In2AlNSb2 (P3m1, no. 156) by MACE-MPA-0 (machine-learned potential) -> unit cell volume 159.9 Å³, number of formula units Z 1
Cr2CO (Cmcm, no. 63) by SevenNet-l3i5 (machine-learned potential) -> conventional cell volume (16 atoms) 165.8 Å³, volume per atom 10.37 Å³
Li4BiNi3O8 (R-3m) by PBE+U -> conventional cell volume (hexagonal axes, 48 atoms) 471.4 Å³
YCo4Ga (F-43m, no. 216) by HSE -> unit-cell volume (24 atoms) 362.1 Å³, volume per atom 15.09 Å³
La3O2S (P-3m1, no. 164) by PBEsol+D3(BJ) -> cell volume V (Z = 1) 110.1 Å³, volume per atom 18.35 Å³
CaRh2B2 (Fddd, no. 70) by r²SCAN -> volume of the conventional unit cell 574.4 Å³, number of formula units Z 8
1T-titanium(IV) selenide by rev-vdW-DF2 -> unit cell volume 64.18 Å³, number of formula units Z 1, volume per atom 21.39 Å³
Ca4Bi2O (I4/mmm) by GGA-PBEsol -> volume of the conventional unit cell (14 atoms) 361.3 Å³